{"formula": "Ca2 In4 La1 Sr1", "sg": "No. 166", "xc": "r2SCAN meta-GGA", "electrons per atom (filled shells, La 5d)": 2.3, "band centre from the Fermi level (filled shells, La 5d) [eV]": -2.05, "electrons per atom (filled shells, La 4f)": 0.1, "band centre from the Fermi level (filled shells, La 4f) [eV]": -0.88, "electrons per atom (filled shells, In 5s)": 1.5, "band centre from the Fermi level (filled shells, In 5s) [eV]": -5.34}
{"formula": "N2 O1 Ti2", "sg": "No. 1", "xc": "r2SCAN meta-GGA", "electrons per atom (filled shells, Ti 3d)": 2.1, "band centre from the valence band top (filled shells, Ti 3d) [eV]": -3.28, "electrons per atom (filled shells, O 2p)": 4.9, "band centre from the valence band top (filled shells, O 2p) [eV]": -4.09, "electrons per atom (filled shells, N 2p)": 4.1, "band centre from the valence band top (filled shells, N 2p) [eV]": -2.53}
{"formula": "KBrF4", "sg": "I4/mcm", "xc": "r2SCAN meta-GGA", "electrons per atom (filled shells, K 3p)": 6.0, "band centre from the valence band top (filled shells, K 3p) [eV]": -10.37, "electrons per atom (filled shells, Br 4p)": 3.3, "band centre from the valence band top (filled shells, Br 4p) [eV]": -3.79, "electrons per atom (filled shells, F 2p)": 5.5, "band centre from the valence band top (filled shells, F 2p) [eV]": -2.86}
{"formula": "hexagonal OsB₂", "xc": "r2SCAN meta-GGA", "electrons per atom (filled shells, Os 5d)": 6.6, "band centre from the Fermi level (filled shells, Os 5d) [eV]": -5.18, "electrons per atom (filled shells, B 2p)": 2.5, "band centre from the Fermi level (filled shells, B 2p) [eV]": -6.62}